We ran r2SCAN meta-GGA on MgMnV(BO3)2 (P2/m) and found that its unit cell volume (22 atoms) is 216.7 Å³ and its volume per atom is 9.850 Å³.